Calculations on Bi1 Pt2 Y2 (space group P4/mbm) with DFT-r2SCAN yield a ħω_p (intraband, unscreened) of 4.76 eV, a minimum unscreened plasma energy over polarizations of 3.69 eV, an energy of the lowest plasmon mode of 10.12 eV, a localised surface plasmon Q factor (−ε1/ε2) for 633 nm light of 0.34, a fraction of incident sunlight absorbed by an opaque specimen of 38 % and a luminous transmittance T_lum for a 10 nm thin film of 25 %.
With DFT-r2SCAN, we obtain for Au1 Ba5 O1 (space group C2/c) an Au local moment of -0.03 μ_B.
Calculations on Ni1 P1 Se1 (space group P2₁3) with DFT-r2SCAN yield a formation energy per atom of -0.32 eV atom⁻¹.
Calculations on the (001) surface plane of Ba1 Fe2 Gd1 O5 (space group Pmma) (top layer half a plane of Ba₂O₂, then Fe) with r2SCAN+U yield a mean in-plane tensile surface stress of 1.8 N/m.
Calculations on hole carriers in In2 Mg1 Se2 Te2 (space group C2) with HSE06 + SOC yield a thermoelectric power (TEP) at 600 K with doping of 1e+18 per cubic centimetre of 573 μV K⁻¹, a thermoelectric power (TEP) at 600 K with doping of 1e+19 per cubic centimetre of 379 μV K⁻¹, a thermoelectric power (TEP) at 600 K with doping of 1e+20 per cubic centimetre of 209 μV K⁻¹ and a thermoelectric power (TEP) at 600 K with doping of 1e+21 per cubic centimetre of 97 μV K⁻¹.
With DFT-r2SCAN, we obtain for the (011̄) surface plane of Ge1 Si7 (space group P1) an E_surf of 1.42 J m⁻².
Calculations on a Ta-on-In substitution (Ta_In) in cubic InAs (space group F4̄3m) with r2SCAN+rVV10 with HSE06 band edges (remark: further charges may be stable) yield a (+/2+) defect level above the top of the valence band of 0.36 eV and a (+/2+) defect level below the bottom of the conduction band of 0.07 eV.
Calculations on Ga₀.₈₇₅In₀.₁₂₅N/Ga₀.₇₅In₀.₂₅N grown on GaN(101̄0) with HSE06 + SOC yield a band offset CBM(In₀.₂₅Ga₀.₇₅N) − CBM(In₀.₁₂₅Ga₀.₈₇₅N) of -0.288 eV, a calculated band gap Eg of Ga0.875In0.125N of 2.77 eV and a calculated band gap Eg of Ga0.75In0.25N of 2.43 eV.
With r2SCAN+U, we obtain for K4Mg3MnF12 (space group Im-3m) an average K Bader charge of 0.89 e, an average Mg Bader charge of 1.79 e, an average Mn Bader charge of 1.64 e and an average F Bader charge of -0.88 e.
Calculations on a F-on-Se substitution (F_Se) in orthorhombic Bi₂Se₃ (site 4c at 0.22 0.25 0.3, in the growth that favours it most) with r2SCAN+rVV10 with HSE06 band edges (remark: further charges may be stable) yield a formation energy for EF in the middle of the band gap of 0.27 eV.
Calculations on C₂₆H₁₈N₄Ni (space group Cmc2₁) with DFT-r2SCAN yield a calculated direct band gap of 1.507 eV.
With DFT-r2SCAN, we obtain for Ag1 Se8 Ti4 (space group R3̄m) a formation energy per atom of -1.16 eV atom⁻¹.
Calculations on hole carriers in Ba4 O3 (space group P4̄3m) with HSE06 + SOC yield a thermoelectric power (TEP) at 600 K with doping of 1e+18 per cubic centimetre of 8 μV K⁻¹, a thermoelectric power (TEP) at 600 K with doping of 1e+19 per cubic centimetre of 383 μV K⁻¹, a thermoelectric power (TEP) at 600 K with doping of 1e+20 per cubic centimetre of 252 μV K⁻¹ and a thermoelectric power (TEP) at 600 K with doping of 1e+21 per cubic centimetre of 103 μV K⁻¹.
Calculations on As2 Ni2 Sr1 Zr1 (space group P6₃/mmc) with DFT-r2SCAN yield a ⟨V_Bader⟩(Sr) of 18.9 Å3, a ⟨V_Bader⟩(Zr) of 13.8 Å3, a ⟨V_Bader⟩(Ni) of 15.9 Å3 and a ⟨V_Bader⟩(As) of 23.4 Å3.
Calculations on Ra1 Te3 (space group P4̄2₁m) with DFT-r2SCAN (remark: doubtful) yield a static dielectric constant of 17.0.
Calculations on Cl6 In1 Ni1 Tl1 (space group P312) with r2SCAN+U+rVV10 yield a hole effective mass mh* in the (001) plane of 1.6 m₀ and a hole effective mass along the c axis of 0.69 m₀.
Calculations on RbLiGd2S4 (space group Cmcm) with r2SCAN shifted to the HSE06 gap yield a refractive index na at 589 nm of 2.39, a nb(589 nm) of 2.32 and a real part of the refractive index for E ∥ c at 589 nm of 2.36.
With r2SCAN+rVV10, we obtain for an excess electron self-trapped as a small polaron in La3 S6 Sb1 (space group Cmc2₁) a trapping energy of 0.50 eV, an energy level below the conduction band minimum of 1.51 eV and a structural distortion energy ΔE_dist of 1.01 eV.
With DFT-r2SCAN, we obtain for the (0001) surface of Hf4AlC3 (space group P63/mmc) an E_surf of 2.13 J m⁻².
Calculations on Hf4S5Te3 (space group Pm) with DFT (LDA) yield a DOS within ~0.4 eV of EF of 0.161 states/eV per atom.
Calculations on orthorhombic CuSbS₂(001)/rhombohedral RbLuSe₂(101̄4) with r2SCAN+rVV10 yield a work of interfacial separation of 0.45 J m⁻², a shortest nearest-neighbor distance across the interface of 2.43 Å and an interface dipole barrier of 0.56 eV.
Calculations on electrons in InAl(BO3)2 (space group R-3) with HSE06 + SOC yield a thermoelectric power (TEP) at 600 K with doping of 1e+18 per cubic centimetre of -525 μV K⁻¹, a thermoelectric power (TEP) at 600 K with doping of 1e+19 per cubic centimetre of -329 μV K⁻¹, a thermoelectric power (TEP) at 600 K with doping of 1e+20 per cubic centimetre of -149 μV K⁻¹ and a thermoelectric power (TEP) at 600 K with doping of 1e+21 per cubic centimetre of -41 μV K⁻¹.
Calculations on cubic GaAs (+4.5% uniaxial strain along [001]) with SCAN yield a calculated band gap Eg of 0.45 eV. When unstrained GaAs (sphalerite, F-43m) is measured, the band gap is 1.42 eV (298 K).
Calculations on TiO₂(101) [I4₁/amd]/columbite-type CaNb₂O₆(100) with r2SCAN+rVV10 yield a work of interfacial separation of 0.56 J m⁻², a shortest nearest-neighbor distance across the interface of 2.25 Å and an interface dipole barrier of 1.37 eV.